DFT (r2SCAN) predicts that Mg₆PtCu₅ (Cmmm, No. 65) has a hyperbolic spectral bandwidth Δ(ħω) of 0.00 eV and an absorptive part ε2 of the interband dielectric function averaged from 800 to 2500 nm of 28. DFT (r2SCAN) gives YZn₄ (I4/mmm, No. 139) a hyperbolic spectral bandwidth Δ(ħω) of 0.00 eV and an absorptive part ε2 of the interband dielectric function averaged from 800 to 2500 nm of 43.